Computed values

NiCoMnGe (F-43m)
functional: DFT-r2SCAN
Mn 3d partial density of states at the Fermi level per eV per Mn atom: 0.18
Co 3d partial density of states at the Fermi level per eV per Co atom: 0.15
Ni 3d partial density of states at the Fermi level per eV per Ni atom: 0.27
Ge 4s partial density of states at the Fermi level per eV per Ge atom: 0.044
Ge 4p partial density of states at the Fermi level per eV per Ge atom: 0.21

HfCoCu (Cmcm)
functional: DFT-r2SCAN
Hf 5d partial density of states at the Fermi level per eV per Hf atom: 0.87
Co 3d partial density of states at the Fermi level per eV per Co atom: 0.61
Cu 3d partial density of states at the Fermi level per eV per Cu atom: 0.21

PtIrTi2 (P4/mmm)
functional: DFT-r2SCAN
Ti 3d partial density of states at the Fermi level per eV per Ti atom: 0.94
Ir 5d partial density of states at the Fermi level per eV per Ir atom: 0.27
Pt 5d partial density of states at the Fermi level per eV per Pt atom: 0.19

GaTi2 (P63/mmc)
functional: DFT-r2SCAN
Ti 3d partial density of states at the Fermi level per eV per Ti atom: 0.93
Ga 4s partial density of states at the Fermi level per eV per Ga atom: 0.012
Ga 4p partial density of states at the Fermi level per eV per Ga atom: 0.13